Calculated properties

We ran r2SCAN on BaCoAl4Si2 in P4/mmm, No. 123 and found that its average volume per atom is 18 A^3/atom. We ran r2SCAN on neutral Zn_Te (site 3 of 4) in Cd5Zn2Se3Te4 in P1, No. 1 (pure-element reservoirs, 28-atom supercell) and found that its formation energy is 3.4 eV. We ran r2SCAN on V3Ru3Ir2 in Pmmm and found that its average net Bader charge per V atom is 1.19 e, its average net Bader charge per Ru atom is -0.40 e and its average net Bader charge per Ir atom is -1.18 e. When Sb 3d core electrons in InSbS3 in Pnma, No. 62 (reference: antimony, in space group 166) is calculated with r2SCAN, the binding energy below the valence band edge is 528.55 eV, the XPS binding energy shift is 0.35 eV, the initial-state shift is -0.50 eV and the screening correction to the initial-state core-level shift is 0.86 eV. We ran r2SCAN+U on Sr3NiRhO6 in R-3c, No. 167 and found that its E_hull is 3 meV atom⁻¹ and its mass density is 5.89 g cm⁻³. When Lu2OSeF2 in R-3m, No. 166 is calculated with PBEsol, the min. optical phonon freq. at Γ (imag. as negative) is 53.80 cm⁻¹, the orientationally averaged electronic relative permittivity ε_r,∞ is 5.114, the direction-averaged n(0) is 2.261 and the n_e − n_o is -0.092. When Se vacancy in 3R-MoSeS in R3m is calculated with r2SCAN+rVV10 with HSE06 band edges, the ZPL for capture of a valence-band hole (initial charge state -1) is 0.74 eV, the lattice reorganization energy λ (h⁺ capture, initial q = -1) is 0.09 eV, the mean phonon energy of the q → q + 1 hole-capture transition with q = -1 is 24 meV, the Huang–Rhys factor (lower bound) for hole capture in the -1 charge state is 3.5, the ΔE_b (classical, nonradiative hole capture, q = -1) is 1.24 eV and the luminescence band maximum for radiative capture of a hole by the defect with charge -1 is 0.66 eV. We ran r2SCAN+rVV10 on RbMnPaSe4 in P21/m, No. 11 and found that its theoretical band-gap energy is 0.6 eV. When a Hf4MoGe3(101) slab in I4/mcm, No. 140 (7.0 Å thick) is calculated with HSE06 (remark: doubtful: it includes the strain energy of another functional's geometry), the γ_surf is 2.0 J m-2. We ran LDA on Pt5Ru in Cmmm (remark: doubtful: it includes the strain energy of another functional's geometry) and found that its enthalpy of formation is 0.0 eV per atom. We ran r2SCAN on Cu2HgSiTeS3 in Cm, No. 8 and found that its C46 is -1.7 GPa. We ran HSE06 on B in place of Si at the interface of Al(001) on Si(001) (1.69×10¹⁴ per cm²) (remark: the contact is strongly strained; a lone dopant may differ; an idealized interface; the same calculation in r2SCAN failed its lab check) and found that its segregation energy from bulk Si is -0.75 eV.